DFT results

r²SCAN predicts that gamma''-NbNi3 [I4/mmm, #139] has an imaginary dielectric function ε2 (interband only) at 0.5 eV of 3.8, an imaginary dielectric function ε2 (interband only) at 0.75 eV of 22, an imaginary dielectric function ε2 (interband only) at 1 eV of 25, an imaginary dielectric function ε2 (interband only) at 1.25 eV of 31, an imaginary dielectric function ε2 (interband only) at 1.5 eV of 30 and an imaginary dielectric function ε2 (interband only) at 2 eV of 37. r2SCANh predicts that Pb4TiSn2TeO13 [P21] has a calculated minimum direct band gap of 2.46 eV, a density of 8.28 g/cm³ and a decomposition energy (negative if stable) of -3 meV/atom. r2SCAN+rVV10 gives AgTa2F12 [P-1] an exfoliation energy of 16.6 meV/Å^2, an E_exfoliation of 27 meV/atom and an ionisation energy of the monolayer of 9.44 eV. r²SCAN predicts that La2Zn2Ge3 [Cmcm] has an avg. Bader charge (La) of 1.41 e, an avg. Bader charge (Zn) of -0.03 e and an avg. Bader charge (Ge) of -0.92 e.